Computed values

| Formula | Space group | Case | Theory | Result |
|---|---|---|---|---|
| RbB5O6(OH)4·2H2O | Aea2 | - | r2SCAN+rVV10 | electron band mass 0.59 m_0 |
| Mg2TeSe | P-4m2 | - | r2SCAN | B0 43 GPa |
| YCu4In | F-43m | Al substituting for In, 1 in 4 | r2SCAN | unit cell dimension a 7.151 angstrom; mean dopant–neighbour distance over the 16 closest atoms 2.971 angstrom; relative change in mean atomic volume -1.185 % |
| BiSc6Se5 | No. 12 | - | r2SCAN | unscreened intraband plasma energy 3.40 eV; minimum unscreened ħω_p over polarizations 2.79 eV; energy of the lowest plasmon mode 18.19 eV; solar absorptance of an opaque sample 51 %; luminous transmittance of a 10 nm thick film 59 %; width of the hyperbolic region 0.00 eV |